| Compound | Space group | Method | Net moment [μB/formula unit] |
|---|---|---|---|
| SnNi14Sb | #123 | r²SCAN | 0.00 |
| MgY2O4 | #62 | r²SCAN | 0.00 |